Simulation summary

rhombohedral CB4Cl6O (R3m, No. 160) by PET-OMAD-S+D3(BJ) (machine-learned potential) → unit-cell volume (hexagonal axes) 741.6 Å³, number of formula units Z 3
rhombohedral AgSnAs (R-3m, No. 166) by rev-vdW-DF2 → unit cell volume (hexagonal axes) 422.9 Å³, number of formula units Z 6, volume per atom 23.50 Å³
tetragonal CsPb2Cl5 (I4/mcm) by GGA-PBE → unit cell volume 1051 Å³, number of atoms in the cell 32, volume per atom 32.83 Å³
orthorhombic BaSrSiS4 (Pnma, No. 62) by r²SCAN → unit-cell volume (28 atoms) 700.8 Å³, volume per atom 25.03 Å³
monoclinic La4Ga2Pb3Ge3 (C2, No. 5) by r²SCAN → unit cell volume (Z = 2) 661.6 Å³, volume per atom 27.57 Å³
α-La(IO3)3 by r²SCAN → unit-cell volume 2440 Å³, number of atoms in the cell 156, volume per atom 15.64 Å³
trigonal Al8P4As3Sb (P3m1, No. 156) by AM05 → cell volume V 358.8 Å³, number of atoms in the cell 16
Al2NP (P3m1) by PET-OMAD-S+D3(BJ) (machine-learned potential) → cell volume V 58.40 Å³, number of atoms in the cell 4
tetragonal Y2MoO6 (P42/mnm, No. 136) by r²SCAN → volume of the unit cell 242.6 Å³, number of atoms in the cell 18, volume per atom 13.48 Å³
rhombohedral NaRhSe2 (R-3m, No. 166) by r²SCAN → volume of the conventional unit cell (hexagonal axes) 244.3 Å³, number of formula units Z 3
monoclinic Sr4Sn2SbP3 (Cm, No. 8) by PET-OMat-S (machine-learned potential) → unit-cell volume 597.8 Å³, number of formula units Z 2
ScAlCO (R-3m) by r2SCAN+rVV10 → cell volume (hexagonal axes, 24 atoms) 277.2 Å³
monoclinic Zr2V2CN (P2/m, No. 10) by HSE → unit cell volume (Z = 1) 79.97 Å³
tetragonal Mg2AgInS4 (I-42m, No. 121) by GGA-PBEsol → cell volume 370.6 Å³, number of atoms in the cell 16, volume per atom 23.16 Å³
rhombohedral MgTiN2 (R-3m, No. 166) by r²SCAN → volume of the unit cell (hexagonal axes) 117.2 Å³, number of formula units Z 3
rhombohedral Ru3PdGa4 (R-3m, No. 166) by SevenNet-l3i5 (machine-learned potential) → volume of the unit cell (hexagonal axes, Z = 3) 341.4 Å³